Computed values

Sc2ZrZn intermetallic (P4/mmm, tetragonal) | MS-B86bl | unit-cell volume (Z = 1) 86.18 Å³
Y2AlSi2 (Immm) | r²SCAN | unit-cell volume 203.7 Å³ | number of formula units Z 2 | volume per atom 20.37 Å³
barium strontium zirconium oxide BaSrZr2O6 (P4/mmm, tetragonal) | PET-OMAD-S (machine-learned potential) | unit-cell volume 143.5 Å³ | number of formula units Z 1
europium magnesium fluoride EuMgF4 (Cmc2_1, orthorhombic) | r²SCAN | unit-cell volume (24 atoms) 319.2 Å³
Na2PdP2S6 (C2/m, monoclinic) | r2SCAN+rVV10 | unit-cell volume (Z = 2) 485.1 Å³ | volume per atom 22.05 Å³
lithium lanthanum tantalum oxide LiLaTa2O7 (I-4m2, tetragonal) | HSE06 | unit-cell volume 298.1 Å³ | number of atoms in the cell 22
AgIr2CuAl4 intermetallic (P4mm, tetragonal) | r²SCAN | unit-cell volume 112.2 Å³ | number of formula units Z 1
Cu(AsF6)F (Imma, orthorhombic) | r²SCAN | unit-cell volume (Z = 4) 503.6 Å³ | volume per atom 13.99 Å³
CdZn2SeTe2 (I-4m2) | HSE06 | unit-cell volume 346.8 Å³ | number of formula units Z 2
hafnium molybdenum selenide HfMoSe4 (P4/mmm, tetragonal) | CHGNet 0.3.0 (machine-learned potential) | unit-cell volume (6 atoms) 136.0 Å³ | volume per atom 22.66 Å³
Sc4CuZn2Ga (R-3m) | r²SCAN | unit-cell volume (hexagonal axes) 435.4 Å³ | number of formula units Z 3
BaZrNbSe5 (P-1) | r²SCAN | unit-cell volume (64 atoms) 1871 Å³ | volume per atom 29.24 Å³
Cu2As (Fm-3m) | PBEsol | unit-cell volume 177.7 Å³ | number of formula units Z 4
VW2Fe4Ga (Pmmm) | PBEsol | unit-cell volume (Z = 1) 98.61 Å³
tellurium (R-3, rhombohedral) | PET-OMAD-S (machine-learned potential) | unit-cell volume (hexagonal axes, 18 atoms) 592.5 Å³ | volume per atom 32.92 Å³
B2 HfCo | OFR2 | unit-cell volume (Z = 1) 31.58 Å³